DFT results

We ran r2SCAN shifted to the HSE06 gap on orthorhombic RuGaSr4O8 in Cmmm and found that its refractive index at long wavelengths is 2.12, its electronic permittivity is 4.51, its refractive index at 589 nm is 2.24, its birefringence at long wavelengths is 0.051, its birefringence at 589 nm is 0.097 and its Abbe number is 9.5. When rhombohedral GeSb2Se4 in R-3m is calculated with r2SCAN+rVV10 shifted to the HSE06 gap, the refractive index at long wavelengths is 5.21, the electronic permittivity is 27.1, the refractive index at 589 nm is 5.76, the birefringence at long wavelengths is 0.340, the birefringence at 589 nm is 1.137 and the onset of direct absorption at 1 per μm is 0.79 eV.